Q: What does r²SCAN+U give for monoclinic CsMnF4·2H2O (space group C2/c)?
A: The shortest O–H distance is 0.98 Å, the shortest H–F distance is 1.65 Å, the shortest Mn–F distance is 1.86 Å and the shortest Cs–F distance is 3.03 Å.

Q: What does r²SCAN give for half-Heusler HfNiSn (space group F-43m)?
A: The shortest Hf–Ni distance is 2.63 Å and the shortest Ni–Sn distance is 2.63 Å.

Q: What does r²SCAN give for PtCuZnGa (space group F-43m)?
A: The shortest Cu–Zn distance is 2.61 Å, the shortest Pt–Ga distance is 2.61 Å and the shortest Pt–Zn distance is 2.61 Å.

Q: What does r²SCAN give for rhombohedral Pt3Se2 (space group R32)?
A: The shortest Pt–Se distance is 2.52 Å.

Q: What does r²SCAN+rVV10 give for Ba2CaSe3 (space group P-3m1)?
A: The shortest Ca–Se distance is 3.05 Å and the shortest Ba–Se distance is 3.26 Å.

Q: What does r²SCAN give for monoclinic Ba4NaO12Pu3 (space group C2/m)?
A: The shortest Pu–O distance is 1.98 Å, the shortest Na–O distance is 2.39 Å and the shortest Ba–O distance is 2.65 Å.

Task: estimate the r²SCAN result for orthorhombic AsClO2Pb (space group P2_12_12_1).
Answer: shortest As–O distance 1.73 Å, shortest Pb–O distance 2.36 Å and shortest Pb–Cl distance 2.82 Å

Task: estimate the r²SCAN result for tetragonal In3Pd2Ru (space group P4/mmm).
Answer: shortest Ru–In distance 2.77 Å and shortest Pd–In distance 2.83 Å

Task: estimate the r²SCAN+U+rVV10 result for trigonal Cl9LiMn2Rb3 (space group P-3m1).
Answer: shortest Mn–Cl distance 2.40 Å, shortest Li–Cl distance 2.52 Å and shortest Rb–Cl distance 3.47 Å

Q: What does r²SCAN give for tetragonal AgCu2Y2 (space group P4/mbm)?
A: The closest Cu–Cu contact distance is 2.47 Å, the shortest Y–Cu distance is 2.83 Å and the shortest Cu–Ag distance is 2.96 Å.

Task: estimate the r²SCAN result for tetragonal Ni3Pd5 (space group P4/mmm).
Answer: shortest Ni–Pd distance 2.58 Å

Q: What does r²SCAN+rVV10 give for Cs2BiInCl6 (space group P21/c)?
A: The shortest Bi–Cl distance is 2.71 Å, the shortest In–Cl distance is 2.98 Å and the shortest Cs–Cl distance is 3.49 Å.